RbAuH in #65 by r2SCAN+rVV10 -> elastic stiffness C11 48.3 GPa, elastic stiffness C12 6.9 GPa, elastic stiffness C13 6.4 GPa, elastic stiffness C22 41.2 GPa, elastic stiffness C23 18.0 GPa, elastic stiffness C33 26.0 GPa